Simulation summary

Within r²SCAN+rVV10, the (10-1) surface plane of TlAg2AuTe2 (space group #12) is found to have a workfunction of 4.05 eV.

Within r²SCAN+rVV10, the (110) surface plane of ZrHg (space group #123) is found to have a workfunction of 3.97 eV.

Within DFT-PBE, a (110)-oriented film of HfC (roughly 10 Å in thickness, outermost Hf sites occupied by Ti) is found to have a workfunction of 3.99 eV.

Within BLYP, the (010) surface of Pt3Au2Ag (space group Amm2) (6.9 Å film) is found to have a workfunction of 4.55 eV.

Within r²SCAN+rVV10, the (110) surface plane of ScMoRu2 (space group #225) is found to have a workfunction of 4.37 eV.

The (11-20) surface plane of NaTiAsCl (space group #160) (slab thickness = 5.2 Å) was studied in DFT (LDA), where its workfunction equals 3.98 eV.

The (110) surface plane of PaTe (space group #221) was studied in r²SCAN+rVV10, where its workfunction equals 2.99 eV.

Within DFT-PBE, the (110) surface of Heusler LaAu2In (space group Fm-3m) is found to have a workfunction of 3.58 eV.